Computed values

## monoclinic Al2Ga3P3Sb2 (Cm)
GGA-PBEsol results
volume of the conventional unit cell (20 atoms): 470.7 Å³
volume per atom: 23.54 Å³

## HfSnSe3 (Pnma)
r2SCAN+rVV10 results
unit-cell volume: 536.8 Å³
number of formula units Z: 4
volume per atom: 26.84 Å³

## monoclinic AlGaY2N4 (Cm)
PET-OMAD-S (machine-learned potential) results
unit cell volume (16 atoms): 229.8 Å³

## rhombohedral Ni2TiHfGe2 (R3m)
PET-OMat-S (machine-learned potential) results
cell volume (hexagonal axes): 286.5 Å³
number of atoms in the cell: 18

## Ti3W2 (R-3m)
r²SCAN results
unit cell volume (hexagonal axes): 245.4 Å³
number of atoms in the cell: 15

## Ti3NbAl4 (C2/m)
HSE results
unit cell volume: 258.1 Å³
number of atoms in the cell: 16

## diamond-cubic Ge
GFN1-xTB (tight binding) results
unit cell volume: 195.1 Å³
number of atoms in the cell: 8

## α-quartz GeO2 (P3_221)
GGA-PBE results
unit cell volume (9 atoms): 129.6 Å³

## hexagonal Fe3DyB2 (P6/mmm)
PET-OMat-S (machine-learned potential) results
cell volume (6 atoms): 67.43 Å³
volume per atom: 11.24 Å³

## tetragonal Sn2Hf3 (P4/mbm)
SevenNet-l3i5 (machine-learned potential) results
cell volume V (Z = 2): 221.8 Å³

## tetragonal Mn3ZnTeO10 (P4_2nm)
r2SCAN+U results
volume of the conventional unit cell (Z = 2): 298.2 Å³

## Zr6AlO (R-3)
mBEEF results
unit cell volume (hexagonal axes, Z = 3): 470.1 Å³